| Formula | Symmetry | Case | Method | Remark | Result |
|---|---|---|---|---|---|
| PdSeO₃ | C2/m, #12 | C interstitial defect (Cᵢ) | the study of a defect in HSE06 (with r2SCAN+rVV10's lattice and size correction) | - | defect's donor level by HSE06, below the conduction-band bottom 1.62 eV; defect's deepest level by HSE06, from the nearer band edge 0.65 eV |
| Rb₂MnU₃O₁₁ | R3̄c, #167 | - | r2SCAN+U | - | effective density of valence states at 300 K 1.7e+20 per cm³; distance to the next valence band of its spin 0.00 eV; distance to the valence top of the other spin 0.43 eV |
| La₃Ta₂N₆ | I4/mmm, #139 | - | r²SCAN | - | mean on site force constant (La) 141 N/m; mean on site force constant (Ta) 419 N/m; mean on site force constant (N) 190 N/m |
| Li₂CdI₄ | Pnma, #62 | - | r2SCAN+rVV10 | - | energy of formation -1.07 eV per atom |
| VNi₆Sn | P4/mmm, #123 | - | r²SCAN | - | interband ε2 (0.5 eV) 42; interband ε2 (0.75 eV) 77; interband ε2 (1 eV) 56; interband ε2 (1.25 eV) 67; interband ε2 (1.5 eV) 56; interband ε2 (2 eV) 31 |
| Li₅SnAs₃ | C2/c, #15 | - | r²SCAN | - | states at Fermi level with spin-orbit coupling 0.10 per eV per atom |
| Ag2SbAsTe4 | P2/m | - | HSE06 | - | computed band gap 0.00 eV |
| CuScOSe | P4/nmm, #129 | - | r²SCAN | - | mean on site force constant (Cu) 53 N/m; mean on site force constant (Sc) 177 N/m; mean on site force constant (O) 203 N/m; mean on site force constant (Se) 100 N/m |
| NaTl₃In₂Cl₆ | C2/m, #12 | - | r2SCAN+rVV10 | - | electron density of states mass 0.61 m_e; effective density of conduction states at 300 K 1.2e+19 per cm³; distance to the next conduction band 0.66 eV; hole mass 1.1 m_e; hole density of states mass 2.7 m_e; effective density of valence states at 300 K 1.1e+20 per cm³ |
| K₈BaSe₆ | I4̄2m, #121 | - | r2SCAN+rVV10 | - | width of hyperbolic range 1.59 eV; mean interband ε2 from 800 to 2500 nm 0.19 |
| La₆MgSn₂S₁₄ | P3, #143 | - | r²SCAN | - | largest Pockels coefficient 1.15 pm/V; largest n3r 19.1 pm/V; largest n3r over the permittivity along the field 0.85 pm/V |
| VP4O12 | P21 | - | HSE06 | - | computed least direct gap 3.14 eV |
| K3Ru2O6 | R3 | 99Ru Mössbauer spectrum | r²SCAN | - | mean isomer shift against Ru metal -0.10 mm/s |
| Na₃Ga(PO₄)₂ | P1̄, #2 | - | r²SCAN | - | electron mass (at 12° from [111]) 0.50 m_e; electron mass (at 20° from [10−1]) 0.53 m_e; electron mass (at 5° from [1−10]) 0.54 m_e |
| Bi₃GaS₆ | Cmc2₁, #36 | - | r2SCAN+rVV10 | - | shear modulus 20.1 GPa; Young's modulus 54.4 GPa; Poisson ratio 0.35; density 6.05 g/cm³; hydrostatic bulk modulus 59.9 GPa; universal anisotropy index 0.32 |
| Au₄CuGa | Cmmm, #65 | (010) surface plane, film 10.9 angstroms in thickness | HSE06 | - | work function 4.91 eV |
| GeVO₂ | R3̄m, #166 | (0001) surface plane, outermost layer half a layer of Ge, subsurface O | r²SCAN | - | work function 4.32 eV |
| Ba₄SrAu₂O₈ | I4/mmm, #139 | - | r²SCAN | - | electronic permittivity 4.45; ionic permittivity 17.8; refractive index 2.11; birefringence 0.152; reflectance below the gap 0.127; electronic polarisability 32.7 Å³ per formula unit |
| 3R-MoSeS | R3m | holes | HSE06 + SOC | - | Seebeck coefficient at 900 K (doping 1e+18 per cm³) 603 μV/K; Seebeck coefficient at 900 K (doping 1e+19 per cm³) 408 μV/K; Seebeck coefficient at 900 K (doping 1e+20 per cm³) 219 μV/K; Seebeck coefficient at 900 K (doping 1e+21 per cm³) 89 μV/K |
| SrSn(010) [Cmcm]/Er₂O₂Se(0001) [P3̄m1] | - | - | r2SCAN+rVV10 | - | shortest distance across 2.51 Å; interface dipole -0.168 eV |
| Pb₂Ge(SeO₃)₄ | P2₁/c, #14 | - | r²SCAN | - | rms displacement at 298 K (Pb, a) 0.113 Å; rms displacement at 298 K (Pb, b) 0.101 Å; rms displacement at 298 K (Pb, c) 0.109 Å; rms displacement at 298 K (Ge, a) 0.079 Å; rms displacement at 298 K (Ge, b) 0.088 Å; rms displacement at 298 K (Ge, c) 0.073 Å |
| Pd₂Ag₆Au₃ | P1̄, #2 | - | r²SCAN | - | nearest neighbours (Ag–Ag) 2.85 Å; nearest neighbours (Pd–Ag) 2.85 Å; nearest neighbours (Pd–Au) 2.85 Å; nearest neighbours (Ag–Au) 2.86 Å |
| MnFe₂Ti₃(PO₄)₆ | P1, #1 | - | HSE06 | - | sizes of the largest moments within atomic spheres (Mn) 4.14 μB; sizes of the largest moments within atomic spheres (Fe) 3.56 μB |
| KTaO3 | Pm-3m | (310) surface | r²SCAN | - | surface energy 1.11 J/m² |
| LiTlNpF₆ | P3̄1c, #163 | - | r²SCAN | - | computed band gap 2.04 eV |
| CaB₂S₄ | P2₁/c, #14 | - | r²SCAN | - | electrons per atom (filled shells, B 2p) 2.3; electrons per atom (filled shells, S 3p) 4.5; band centre from the valence band top (filled shells, S 3p) -2.82 eV |
| Ga5P4Sb | I-4 | - | r2SCAN+D4 | - | energy of formation -0.43 eV per atom |
| Tl₂HgMnCl₆ | C2/m, #12 | - | r2SCAN+U+rVV10 | - | electrons per atom (filled shells, Tl 6s) 2.0; band centre from the valence band top (filled shells, Tl 6s) -3.49 eV; electrons per atom (filled shells, Tl 6p) 0.7; electrons per atom (filled shells, Hg 5d) 10; band centre from the valence band top (filled shells, Hg 5d) -6.13 eV; electrons per atom (filled shells, Mn 3d) 5.2 |
| Rb2CrI6 | Fm-3m | - | r2SCAN+U+rVV10 | - | net moment 0.00 μB per atom |
| PdTeSe | Pmn21 | - | r²SCAN | - | resistivity times mean free path along worst axis 35.2 ×10⁻¹⁶ Ω m² |
| Ba2SrWO6 | R-3 | La on Sr's site, in the growth that favours it most | r2SCAN with HSE06 band edges | further charges may be stable | formation energy with Fermi level at valence band top (charge +1) -3.79 eV |
| Sn₂ZrF₈ | C2/m, #12 | - | DD-RSH-CAM | - | computed band gap 6.78 eV |